Calculated properties

DFT-r2SCAN gives NbPt3 (space group Pm-3m) a lowest Γ-point phonon frequency excluding acoustic modes (imaginary reported as negative) of 101.5 1/cm, an αV/3 (300 K) of 9.379 10⁻⁶/K, an average Grüneisen parameter at room temperature of 2.891, a heat capacity Cp at room temperature of 102.24 J/(mol K) and a S at 298.15 K of 163.44 J/(mol K).

PET-OMAD-S (machine-learned potential) gives Ca3PCl3 perovskite a lowest Γ-point phonon frequency excluding acoustic modes (imaginary reported as negative) of 67.46 1/cm, an αV/3 (300 K) of 11.08 10⁻⁶/K, an average Grüneisen parameter at room temperature of 0.950, a heat capacity Cp at room temperature of 165.76 J/(mol K) and a S at 298.15 K of 237.02 J/(mol K).